Computed values

[r2SCAN+rVV10] trigonal InSe6Ti3 [P-3m1, trigonal]: energy of formation = -1.18 eV/atom
[r2SCAN meta-GGA] orthorhombic Cd4CsHg2RbTe7 [Cmm2, orthorhombic]: shear modulus = 10 GPa, Young's modulus = 26 GPa
[r2SCAN meta-GGA] LiAlGeTe4 [I-4]: density = 4.46 g/cm³, energy above competing phases = 18 meV/atom, cohesive energy = 3.08 eV/atom
[r2SCAN meta-GGA] Ba3Y2F12 [P4/mbm]: mean Bader charge (Ba) = 1.75 e, mean Bader charge (Y) = 2.37 e, mean Bader charge (F) = -0.83 e
[r2SCAN meta-GGA] Sr2Au7Sn [P-4m2]: density = 12 g/cm³
[r2SCAN with HSE06 band edges] cubic La2O3 [Ia-3], interstitial O, in the growth that favours it most: formation energy with Fermi level at valence band top (charge +1) = 1.09 eV, formation energy with Fermi level at valence band top (charge 0) = 1.47 eV, formation energy with Fermi level at valence band top (charge -1) = 3.26 eV, formation energy with Fermi level at valence band top (charge -2) = 4.43 eV
[r2SCAN+rVV10] NaTlNpCl5 [C2/c]: energy above hull = 100 meV/atom, cohesive energy = 3.88 eV/atom, density = 4.30 g/cm³, formation energy with spin-orbit coupling = -1.953 eV/atom
[r2SCAN meta-GGA] tetragonal GaIn2Mg (110) surface [I-4m2, tetragonal], slab thickness = 6.6 Å: density of states within about 0.2 eV of the Fermi level = 0.426 states/eV per atom